DFT results

Crystal	Symmetry	Functional	Result
Au$_2$ReCl$_6$	Fm$\bar{3}$m	r²SCAN	conventional cell volume (36 atoms) 833.0 Å³
Li$_3$U$_3$Sb$_4$	I$\bar{4}$3d	r²SCAN	conventional cell volume 960.8 Å³; number of formula units Z 4
NbVRuC	P-6m2	PET-OMAD-S (machine-learned potential)	cell volume 98.59 Å³; number of formula units Z 2; volume per atom 12.32 Å³
KCuPdO$_2$	Imma	r²SCAN	conventional cell volume (Z = 4) 335.6 Å³; volume per atom 16.78 Å³
rubidium fluoride (RbF)	I4$_1$/amd	r²SCAN+rVV10	unit cell volume (Z = 8) 343.8 Å³
Cd$_4$Zn$_3$SeTe$_6$	R3m	Stillinger-Weber (force field)	unit-cell volume (hexagonal axes) 1283 Å³; number of atoms in the cell 42
TaMoS$_3$Se	Pmc2$_1$	rVV10	volume of the unit cell 241.0 Å³; number of atoms in the cell 12
Si3N2O3	Cmcm	MACE-MPA-0 (machine-learned potential)	volume of the conventional unit cell (32 atoms) 291.3 Å³
FeRu	Pm$\bar{3}$m	revPBE	unit-cell volume 26.72 Å³; number of formula units Z 1
Fe$_2$ZrO$_4$	Fd$\bar{3}$m	PBE	volume of the unit cell (Z = 8) 673.3 Å³
W2TaMo3	P4mm	HSE06	unit cell volume 95.54 Å³; number of formula units Z 1
Ta$_2$NbBe$_9$	R$\bar{3}$m	r²SCAN	unit cell volume (hexagonal axes, 36 atoms) 375.5 Å³